Calculated properties

Calculations on orthorhombic Ca₂BiCrO₆ (Cmc2₁) with r2SCAN+U yield a calculated smallest valence-to-conduction band separation at the same k-point of 0.73 eV.